Simulation summary

When rhombohedral InAl3P3As (#160) is calculated with SCAN+rVV10, the volume of the conventional unit cell (hexagonal axes) is 530.5 Å³ and the number of atoms in the cell is 24.
When cubic AlAs (aluminum arsenide) (#205) is calculated with PET-OMat-S (machine-learned potential), the volume of the conventional unit cell (Z = 8) is 346.2 Å³ and the volume per atom is 21.64 Å³.
When Heusler NbCo2Al (#225) is calculated with GGA-PBEsol, the volume of the conventional unit cell is 204.4 Å³ and the number of formula units Z is 4.
When monoclinic Ca2CeThP4 (calcium cerium thorium phosphide) (#10) is calculated with r2SCAN+rVV10, the volume of the conventional unit cell is 199.8 Å³, the number of formula units Z is 1 and the volume per atom is 24.97 Å³.
We ran r²SCAN on trigonal Nd23Al6Zr5N24 (neodymium aluminum zirconium nitride) (#164) and found that its volume of the conventional unit cell (58 atoms) is 994.7 Å³.
We ran r²SCAN on triclinic Pd7Au4Cd intermetallic (#2) and found that its volume of the conventional unit cell (12 atoms) is 192.8 Å³ and its volume per atom is 16.07 Å³.
When orthorhombic Mg2Pd5Sn intermetallic (#55) is calculated with r²SCAN, the volume of the conventional unit cell (Z = 2) is 253.0 Å³.
We ran r²SCAN on tetragonal MoCrNi2 intermetallic (#123) and found that its volume of the conventional unit cell (4 atoms) is 48.60 Å³ and its volume per atom is 12.15 Å³.
We ran r²SCAN on trigonal Ho14Si3As13 (#164) and found that its volume of the conventional unit cell is 1408 Å³ and its number of atoms in the cell is 60.
We ran GGA-PBEsol on rhombohedral Be2Zn5S4Se3 (#160) and found that its volume of the conventional unit cell (hexagonal axes, 42 atoms) is 800.9 Å³.
When cubic NaBa2TcH6 (sodium barium technetium hydride) (#225) is calculated with r²SCAN, the volume of the conventional unit cell is 544.4 Å³ and the number of formula units Z is 4.
When tetragonal GdAg2 intermetallic (#139) is calculated with GGA-PBEsol, the volume of the conventional unit cell is 126.1 Å³ and the number of formula units Z is 2.
When YIn2Sc3Pd6 (Immm) is calculated with optPBE-vdW, the volume of the conventional unit cell is 448.8 Å³ and the number of formula units Z is 2.
When CuAu-I ordered InGaAs2 (P-4m2) is calculated with GGA-PBEsol, the volume of the conventional unit cell is 101.9 Å³ and the number of formula units Z is 1.
When rhombohedral ScIn2AlN4 (scandium indium aluminum nitride) (#160) is calculated with MACE-MPA-0 (machine-learned potential), the volume of the conventional unit cell (hexagonal axes) is 276.0 Å³, the number of atoms in the cell is 24 and the volume per atom is 11.50 Å³.
We ran r²SCAN on orthorhombic Ce2Co3Ge5 (cerium cobalt germanide) (#72) and found that its volume of the conventional unit cell is 668.0 Å³ and its number of atoms in the cell is 40.
We ran LDA on PbAt2 (Cmc21) and found that its volume of the conventional unit cell is 498.8 Å³, its number of atoms in the cell is 12 and its volume per atom is 41.57 Å³.
When tetragonal Fe5AlSi4 (iron aluminum silicide) (#123) is calculated with r²SCAN, the volume of the conventional unit cell is 103.6 Å³ and the number of atoms in the cell is 10.
When monoclinic TiPtSe3Te (#8) is calculated with PBE+D3(BJ), the volume of the conventional unit cell is 264.6 Å³, the number of atoms in the cell is 12 and the volume per atom is 22.05 Å³.
We ran SevenNet-l3i5 (machine-learned potential) on tetragonal Sr3Lu2O5Te (#123) and found that its volume of the conventional unit cell is 210.6 Å³ and its number of atoms in the cell is 11.
We ran MACE-MPA-0 (machine-learned potential) on rhombohedral HfTaNb2N4 (hafnium tantalum niobium nitride) (#166) and found that its volume of the conventional unit cell (hexagonal axes) is 268.7 Å³ and its number of formula units Z is 3.
We ran r²SCAN on rhombohedral Mg6InSn12 intermetallic (#148) and found that its volume of the conventional unit cell (hexagonal axes, 57 atoms) is 1457 Å³.
When LaPaO4 (I41/a) is calculated with HSE, the volume of the conventional unit cell is 1676 Å³ and the number of formula units Z is 20.
We ran MACE-MPA-0 (machine-learned potential) on NaAg7O4 (R-3m) and found that its volume of the conventional unit cell (hexagonal axes) is 686.6 Å³ and its number of formula units Z is 3.